Simulation summary

At the r²SCAN level, cubic RaPtP(110) surface (P213, No. 198) shows a work function of 1.78 eV. At the HSE level, LiV2ReO9 (P4/n) shows a net magnetic moment of 0.00 μB per atom.